Calculated properties

PBEsol+SOC run on famatinite Cu3SbS4 [I-42m] finished: temperature coefficient of resistance (TCR) at room temperature = 0.37 % per K, specific electrical resistance at 77 K = 13 μΩ·cm, 300 K current-weighted mean free path of conduction electrons = 6.7 nm, Drude relaxation time at room temperature = 18 fs, electronic thermal conductivity LσT at room temperature (Wiedemann–Franz) = 9.0 W m-1 K-1, unscreened plasma frequency = 1.8 eV
DFT-r2SCAN run on SrMg12 [I4/mmm, tetragonal] finished: temperature coefficient of resistance (TCR) at room temperature = 0.37 % per K, specific electrical resistance at 77 K = 1.9 μΩ·cm, electrical resistivity ρ at room temperature of a 8 nm wire oriented along the most favourable of the three axes = 21 μΩ·cm, 300 K current-weighted mean free path of conduction electrons = 15 nm, Drude relaxation time at room temperature = 19 fs, electronic thermal conductivity LσT at room temperature (Wiedemann–Franz) = 57 W m-1 K-1
DFT-r2SCAN run on CuZr2S4 [Fd-3m, cubic] finished: temperature coefficient of resistance (TCR) at room temperature = 0.37 % per K, specific electrical resistance at 77 K = 9.4 μΩ·cm, electrical resistivity ρ at room temperature of a 8 nm wire oriented along the most favourable of the three axes = 82 μΩ·cm, 300 K current-weighted mean free path of conduction electrons = 3.6 nm, Drude relaxation time at room temperature = 7.5 fs, electronic thermal conductivity LσT at room temperature (Wiedemann–Franz) = 12 W m-1 K-1